With r2SCAN, we obtain for Ca3Zn8 in Immm a reflectance (450 nm) of 67 %, a reflectance (550 nm) of 77 %, a reflectance (633 nm) of 80 % and a reflectance (650 nm) of 80 %.
With r2SCAN, we obtain for Au2Al in Pnma a reflectance (450 nm) of 73 %, a reflectance (550 nm) of 74 %, a reflectance (633 nm) of 73 % and a reflectance (650 nm) of 73 %.
Calculations on TiCo2Al3 in P4/mmm with r2SCAN yield a reflectance (450 nm) of 44 %, a reflectance (550 nm) of 46 %, a reflectance (633 nm) of 50 % and a reflectance (650 nm) of 51 %.
Calculations on NbNi4Zn in F-43m with r2SCAN yield a reflectance (450 nm) of 61 %, a reflectance (550 nm) of 57 %, a reflectance (633 nm) of 55 % and a reflectance (650 nm) of 57 %.
Calculations on SrAu8Zn4 in I4/mmm with r2SCAN yield a reflectance (450 nm) of 72 %, a reflectance (550 nm) of 78 %, a reflectance (633 nm) of 79 % and a reflectance (650 nm) of 79 %.
With r2SCAN+rVV10, we obtain for Y2ScTe3 in Immm a reflectance (450 nm) of 17 %, a reflectance (550 nm) of 15 %, a reflectance (633 nm) of 45 % and a reflectance (650 nm) of 49 %.
Calculations on YRh2Zn in P4/mmm with r2SCAN yield a reflectance (450 nm) of 52 %, a reflectance (550 nm) of 50 %, a reflectance (633 nm) of 51 % and a reflectance (650 nm) of 54 %.
Calculations on LiGa in Fd-3m with r2SCAN yield a reflectance (450 nm) of 59 %, a reflectance (550 nm) of 56 %, a reflectance (633 nm) of 54 % and a reflectance (650 nm) of 54 %.
Calculations on U4Re7Si6 in Im-3m with r2SCAN yield a reflectance (450 nm) of 56 %, a reflectance (550 nm) of 56 %, a reflectance (633 nm) of 57 % and a reflectance (650 nm) of 56 %.
Calculations on MgFe2Rh3 in P4/mmm with r2SCAN yield a reflectance (450 nm) of 59 %, a reflectance (550 nm) of 62 %, a reflectance (633 nm) of 59 % and a reflectance (650 nm) of 58 %.
Calculations on Nb4Mo11B20 in Immm with r2SCAN yield a reflectance (450 nm) of 53 %, a reflectance (550 nm) of 63 %, a reflectance (633 nm) of 70 % and a reflectance (650 nm) of 71 %.
Calculations on V6NiPd in Pm-3 with r2SCAN yield a reflectance (450 nm) of 58 %, a reflectance (550 nm) of 69 %, a reflectance (633 nm) of 71 % and a reflectance (650 nm) of 71 %.